Computed values

r2SCAN gives SrMgZnSn2 (I-4m2) a unit cell volume (10 atoms) of 263.5 Å³.

r2SCAN+rVV10 predicts that NpSb2O6 (C2/m) has a unit cell volume (18 atoms) of 264.4 Å³.

OFR2 gives AlAu5Cd (P4/mmm) a unit cell volume of 125.0 Å³ and a number of formula units Z of 1.

LDA gives RbNa3Br4 (Pm-3m) a unit cell volume of 229.0 Å³ and a number of atoms in the cell of 8.

PET-OMAD-S (machine-learned potential) gives ordered In0.375Ga0.5Al0.125P (Pm) a unit cell volume of 353.6 Å³, a number of atoms in the cell of 16 and a volume per atom of 22.10 Å³.

SevenNet-0 (machine-learned potential) gives Pt6TiMg (P4/mmm) a unit cell volume (8 atoms) of 124.3 Å³.

PET-OMat-S (machine-learned potential) gives SnSe (tin monoselenide) (P63/mmc) a unit cell volume of 113.3 Å³ and a number of formula units Z of 2.

PET-OMat-S (machine-learned potential) predicts that ZnHf2 (I4/mmm) has a unit cell volume of 118.5 Å³, a number of formula units Z of 2 and a volume per atom of 19.74 Å³.